Task: estimate the HSE06 with spin-orbit coupling result for InAsSe in #36 (donors: 5, acceptors: 5, bias: 0.3).
Answer: calculated difference between the lowest direct and fundamental band gaps (E<sub>dir</sub> − E<sub>g</sub>) 0.12 eV and DOS effective mass of electrons in the n region 0.81 m_e

Task: estimate the r2SCAN with HSE06 band edges result for Co_Ta in M-TbTaO4 (growth conditions giving the lowest defect formation energy).
Answer: formation energy at the VBM for charge state -3 9.97 eV and formation energy at the VBM for charge state -4 15.76 eV

Task: estimate the PET-OMat-S (machine-learned potential) result for Cu<sub>6</sub>SnSb in #225.
Answer: longitudinal acoustic velocity (polycrystalline average) 4.045 km s⁻¹, polycrystalline transverse sound velocity 1.770 km s⁻¹ and elastic Debye temperature θ<sub>D</sub> 242.9 K

Task: estimate the r²SCAN result for a SrAlNbO<sub>5</sub>(10-2) slab in #15 (2 O termination above SrAlNbO).
Answer: surface energy γ 1.16 J m⁻²

Task: estimate the HSE06 result for Sn<sub>3</sub>Si<sub>6</sub>C in #44.
Answer: N(E) within ~0.2 eV of E<sub>F</sub> 0.092 states/eV per atom

Q: What does r²SCAN give for Fe3PdP8 in P2/m?
A: The G is 131 GPa, the Young modulus is 312 GPa, the transverse contraction ratio is 0.19, the volumetric mass density is 5.38 g cm⁻³, the incompressibility K is 162 GPa and the Ranganathan–Ostoja-Starzewski anisotropy index is 0.86.

Q: What does r²SCAN give for CaZn<sub>3</sub>S<sub>4</sub> in #113?
A: The net spin moment is 0.00 Bohr magnetons per atom.

Q: What does r2SCAN+rVV10 give for C<sub>13</sub>H<sub>11</sub>N<sub>3</sub>O<sub>3</sub>S in #5?
A: The electron effective mass along [010] is 1.4 m_e and the conduction-band effective mass at 3° from the a axis is 5.6 m_e.